Computed values

Ca₂NaCl₅ (Cmcm) / r²SCAN / unit cell volume (Z = 4): 968.3 Å³ / volume per atom: 30.26 Å³
CdSnPb₂Te₄ (R3̄m) / SevenNet-0 (machine-learned potential) / unit cell volume (hexagonal axes): 791.4 Å³ / number of formula units Z: 3